a-(ZrO$_{2}$)$_{0.675}$(Al$_{2}$O$_{3}$)$_{0.245}$(La$_{2}$O$_{3}$)$_{0.079}$ was studied in r2SCAN+rVV10 (remark: a learned potential made the glass), where its harmonic c$_{V}$ at 500 K equals 0.597 J/g·K and its harmonic c$_{V}$ at 600 K equals 0.620 J/g·K. amorphous Si68Mg32 oxynitride with 48% N was studied in r2SCAN+rVV10 (remark: a learned potential made the glass), where its harmonic c$_{V}$ at 100 K equals 0.226 J/g·K, its harmonic c$_{V}$ at 150 K equals 0.393 J/g·K, its harmonic c$_{V}$ at 200 K equals 0.538 J/g·K, its harmonic c$_{V}$ at 250 K equals 0.659 J/g·K, its harmonic c$_{V}$ at 300 K equals 0.758 J/g·K and its harmonic c$_{V}$ at 400 K equals 0.903 J/g·K. a-(ZrO$_{2}$)$_{0.693}$(Ta$_{2}$O$_{5}$)$_{0.229}$(Y$_{2}$O$_{3}$)$_{0.078}$ was studied in r2SCAN+rVV10 (remark: a learned potential made the glass), where its harmonic c$_{V}$ at 100 K equals 0.153 J/g·K, its harmonic c$_{V}$ at 150 K equals 0.233 J/g·K, its harmonic c$_{V}$ at 200 K equals 0.295 J/g·K, its harmonic c$_{V}$ at 250 K equals 0.341 J/g·K, its harmonic c$_{V}$ at 300 K equals 0.375 J/g·K and its harmonic c$_{V}$ at 400 K equals 0.418 J/g·K. Within r2SCAN+rVV10, amorphous Si46N40H14 at 2.864 g/cm³ (remark: a learned potential made the glass) is found to have a harmonic c$_{V}$ at 500 K of 1.00 J/g·K and a harmonic c$_{V}$ at 600 K of 1.08 J/g·K.